Compound  Symmetry  Theory  Unit cell volume (4 atoms) [Å³]
ordered W<sub>0.5</sub>Mo<sub>0.5</sub>N  Pmm2, #25  revTPSS  40.52